First-principles data

Q: What does r2SCAN give for Mo7Mn [R-3m]?
A: The distance to the convex hull is 52 meV/atom, the cohesive energy per atom is 5.28 eV per atom, the total density of states (TDOS) at EF is 0.62 per eV per atom, the Sommerfeld constant without mass enhancement is 11.60 mJ/(mol K²) and the density is 9.78 g/cm³.

Task: estimate the r2SCAN result for Hf6CrGa2 [P-62m].
Answer: distance to the convex hull 70 meV/atom, cohesive energy per atom 5.50 eV per atom, total density of states (TDOS) at EF 0.65 per eV per atom, Sommerfeld constant without mass enhancement 13.68 mJ/(mol K²), density 11.84 g/cm³ and SOC-corrected formation energy -0.243 eV per atom

Task: estimate the r2SCAN result for La2ZnAl3 [Fmmm].
Answer: distance to the convex hull 37 meV/atom, cohesive energy per atom 3.83 eV per atom, total density of states (TDOS) at EF 0.63 per eV per atom, Sommerfeld constant without mass enhancement 8.88 mJ/(mol K²) and density 4.80 g/cm³

Q: What does r2SCAN give for Ba2PtAg [Amm2]?
A: The distance to the convex hull is 39 meV/atom, the cohesive energy per atom is 3.72 eV per atom, the total density of states (TDOS) at EF is 0.59 per eV per atom, the Sommerfeld constant without mass enhancement is 5.56 mJ/(mol K²), the density is 7.41 g/cm³ and the SOC-corrected formation energy is -0.531 eV per atom.

Task: estimate the r2SCAN result for Pd4Cu3Te [Fmmm].
Answer: distance to the convex hull 62 meV/atom, cohesive energy per atom 3.94 eV per atom, total density of states (TDOS) at EF 0.41 per eV per atom, Sommerfeld constant without mass enhancement 7.76 mJ/(mol K²), density 10.61 g/cm³ and SOC-corrected formation energy -0.139 eV per atom

Task: estimate the r2SCAN result for BiIn2TeO8 [Cmmm].
Answer: distance to the convex hull 73 meV/atom, cohesive energy per atom 4.06 eV per atom, total density of states (TDOS) at EF 0.11 per eV per atom, Sommerfeld constant without mass enhancement 3.1 mJ/(mol K²), density 7.33 g/cm³ and SOC-corrected formation energy -1.340 eV per atom

Q: What does r2SCAN give for MgTa3S6 [P6_322]?
A: The distance to the convex hull is 0.0 meV/atom, the cohesive energy per atom is 5.71 eV per atom, the total density of states (TDOS) at EF is 0.30 per eV per atom, the Sommerfeld constant without mass enhancement is 7.1 mJ/(mol K²), the density is 6.73 g/cm³ and the SOC-corrected formation energy is -1.374 eV per atom.

Task: estimate the r2SCAN result for HfTiAuIn [P4mm].
Answer: distance to the convex hull 84 meV/atom, cohesive energy per atom 4.56 eV per atom, total density of states (TDOS) at EF 0.71 per eV per atom, Sommerfeld constant without mass enhancement 6.68 mJ/(mol K²), density 11.67 g/cm³ and SOC-corrected formation energy -0.367 eV per atom

Q: What does r2SCAN give for Fe14RhIr [P4/mmm]?
A: The distance to the convex hull is 5 meV/atom, the cohesive energy per atom is 4.95 eV per atom, the total density of states (TDOS) at EF is 0.63 per eV per atom, the Sommerfeld constant without mass enhancement is 24.0 mJ/(mol K²), the density is 9.18 g/cm³ and the SOC-corrected formation energy is -0.084 eV per atom.

Task: estimate the r2SCAN result for Ti12AuGa3 [Pmmm].
Answer: distance to the convex hull 0.0 meV/atom, cohesive energy per atom 4.62 eV per atom, total density of states (TDOS) at EF 0.65 per eV per atom, Sommerfeld constant without mass enhancement 24.3 mJ/(mol K²), density 6.26 g/cm³ and SOC-corrected formation energy -0.368 eV per atom

Q: What does r2SCAN give for YNiCuGa2 [I-4m2]?
A: The distance to the convex hull is 51 meV/atom, the cohesive energy per atom is 4.18 eV per atom, the total density of states (TDOS) at EF is 0.60 per eV per atom, the Sommerfeld constant without mass enhancement is 7.05 mJ/(mol K²) and the density is 7.04 g/cm³.

Task: estimate the r2SCAN result for Nb2Mn3Co [R-3m].
Answer: distance to the convex hull 70 meV/atom, cohesive energy per atom 4.60 eV per atom, total density of states (TDOS) at EF 0.98 per eV per atom, Sommerfeld constant without mass enhancement 13.86 mJ/(mol K²) and density 8.10 g/cm³